PBEsol run on Ga₆PSb₄As (C2) finished: unit cell volume (Z = 2) = 622.3 Å³, volume per atom = 25.93 Å³
rev-vdW-DF2 run on AlB₂P₃ (Cmcm) finished: volume of the conventional unit cell = 429.7 Å³, number of atoms in the cell = 24, volume per atom = 17.90 Å³
rev-vdW-DF2 run on TiSn2TaS8 (P2/m) finished: unit-cell volume (12 atoms) = 258.3 Å³
PBEsol run on Ca2Br3F (Pn-3m) finished: unit cell volume = 310.7 Å³, number of atoms in the cell = 12
r²SCAN+rVV10 run on CaO₂ (C2/c) finished: unit cell volume (Z = 4) = 145.9 Å³
PBE run on PbSi4Ge5 (I-4m2) finished: cell volume = 477.4 Å³, number of formula units Z = 2
PBE run on NbCl₄ (Immm) finished: cell volume = 632.8 Å³, number of atoms in the cell = 20
r2SCAN run on K₃Fe₂O₈ (R-3m) finished: unit cell volume (hexagonal axes) = 596.3 Å³, number of atoms in the cell = 39, volume per atom = 15.29 Å³
rVV10 run on In₂Ga₂Se₃Te (R3m) finished: cell volume V (hexagonal axes, 24 atoms) = 709.2 Å³
MACE-MPA-0 (machine-learned potential) run on MoCr₂ (P6₃/mmc) finished: volume of the conventional unit cell = 158.3 Å³, number of atoms in the cell = 12
r2SCAN run on Cd4SSe2Te (P3m1) finished: volume of the unit cell = 236.2 Å³, number of atoms in the cell = 8
r2SCAN run on ZrTa₂C₃ (P-3m1) finished: unit cell volume (6 atoms) = 70.14 Å³
HISS+SOC run on V₃MoN₄ (P-6m2) finished: unit cell volume (Z = 1) = 68.55 Å³
r2SCAN run on rock-salt YSb finished: unit-cell volume (8 atoms) = 239.5 Å³
r2SCAN run on SnGeSi4 (P3m1) finished: unit cell volume (12 atoms) = 273.4 Å³, volume per atom = 22.78 Å³
r2SCAN run on LaAuPd₂ (R3m) finished: unit cell volume (hexagonal axes) = 258.8 Å³, number of formula units Z = 3
PBEsol run on TaNb₂Si₂ (P4/mbm) finished: unit-cell volume = 155.3 Å³, number of atoms in the cell = 10
HSE06 run on InMnGaF₆ (P312) finished: unit cell volume = 154.2 Å³, number of atoms in the cell = 9
r2SCAN run on Li2TlHgF8 (I-4m2) finished: unit-cell volume (Z = 2) = 318.0 Å³
r²SCAN+U run on TiWO₅ (P-1) finished: cell volume V (Z = 2) = 156.9 Å³, volume per atom = 11.21 Å³
r²SCAN+rVV10 run on RuW₃Ni₂Ag₂Al₈ (Fmmm) finished: unit cell volume (Z = 4) = 910.9 Å³
PET-MAD-S 1.6 (machine-learned potential) run on SnGe₃C₂ (P3m1) finished: conventional cell volume = 100.6 Å³, number of formula units Z = 1, volume per atom = 16.77 Å³
PBE run on WC-type MoP finished: cell volume V = 29.02 Å³, number of atoms in the cell = 2, volume per atom = 14.51 Å³
r2SCAN run on Fe₂PtMn₃Ni₂ (R3m) (remark: doubtful) finished: unit cell volume (hexagonal axes, Z = 3) = 317.8 Å³, volume per atom = 13.24 Å³